Computed values

| compound | symmetry | theory | result |
|---|---|---|---|
| Sr6Ru3O14 | #143 | DFT-r2SCAN | 4d-projected electron count per Ru site in the occupied bands 5.6; DOS-weighted average of E − E_VBM over occupied Ru 4d states -5.35 eV; 2p-projected electron count per O site in the occupied bands 5.0; DOS-weighted average of E − E_VBM over occupied O 2p states -3.78 eV |
| YIn4N5 | #119 | DFT-r2SCAN | wavenumber of the lowest-lying optical phonon at the Brillouin zone centre (negative if imaginary) 70.64 cm^-1 |